r²SCAN with HSE06 band edges gives the V$_{\mathrm{Rh}}$ defect in orthorhombic RhSbS$_3$ (space group No. 62) (growth conditions most conducive to defect formation) (remark: further charges may be stable) an E$_{form}$ at the VBM (q = +1) of 1.92 eV, an E$_{form}$ at the VBM (q = 0) of 2.10 eV, an E$_{form}$ at the VBM (q = -1) of 2.32 eV, an E$_{form}$ at the VBM (q = -2) of 3.13 eV and an E$_{form}$ at the VBM (q = -3) of 3.25 eV. r²SCAN+rVV10 gives rhombohedral Y$_8$Si$_3$Te$_4$Se (space group No. 166) a calculated electronic band gap E$_g$ with SOC included of 0.00 eV. DFT-r2SCAN predicts that orthorhombic SnCu$_2$SeS$_2$ (space group No. 36) (remark: without LO-TO splitting) has an ω$_{max}$(Γ) of 348 cm-1. r²SCAN+rVV10 predicts that AgAuO2 (space group C2/m) has an asymmetry parameter of the electric field gradient at Ag of 0.95.